1. Ba3Ge5 (space group Cmcm): r²SCAN cell volume V (Z = 4) 935.0 Å³
2. ordered Hf0.5Ti0.5O2 (space group I-4m2, no. 119): SevenNet-l3i5 (machine-learned potential) cell volume V 155.5 Å³, number of atoms in the cell 12
3. magnesium telluride (space group R3m, no. 160): PET-OMat-S (machine-learned potential) cell volume V (hexagonal axes, Z = 9) 621.5 Å³
4. Hf2Al5Si (space group P-4m2, no. 115): r²SCAN cell volume V 132.0 Å³, number of formula units Z 1, volume per atom 16.50 Å³
5. CaSi4O9 (space group C2, no. 5): r²SCAN cell volume V 296.5 Å³, number of atoms in the cell 28, volume per atom 10.59 Å³
6. AgWO3 (space group Pm-3m, no. 221): GGA-PBE cell volume V 60.04 Å³, number of formula units Z 1
7. Hg2BeSnS4 (space group I-42m): r²SCAN cell volume V (Z = 2) 377.1 Å³
8. CaMg3CdTe5 (space group P1, no. 1): HSEsol cell volume V 351.0 Å³, number of atoms in the cell 10
9. LiInMn4Rh6 (space group I4/mmm, no. 139): GGA-PBEsol cell volume V (Z = 2) 327.8 Å³
10. Sc2CH2 (space group I-4m2): PET-OMat-S (machine-learned potential) cell volume V (10 atoms) 173.6 Å³, volume per atom 17.36 Å³
11. Zr2Se (space group P63/mmc, no. 194): SCAN cell volume V 130.9 Å³, number of atoms in the cell 6
12. CaSn2Zn3O6 (space group P4mm, no. 99): rev-vdW-DF2 cell volume V (Z = 1) 194.5 Å³
13. HAlO2 (space group Pa-3): MACE-MPA-0 (machine-learned potential) cell volume V (16 atoms) 111.1 Å³
14. hexagonal InGaO3 (space group P63/mmc, no. 194): r2SCAN+rVV10 cell volume V 114.6 Å³, number of formula units Z 2
15. CaZrIr2 (space group P4/mmm, no. 123): SevenNet-l3i5 (machine-learned potential) cell volume V (4 atoms) 78.72 Å³
16. Sn4TeBr6 (space group R3, no. 146): r2SCAN+rVV10 cell volume V (hexagonal axes) 1153 Å³, number of atoms in the cell 33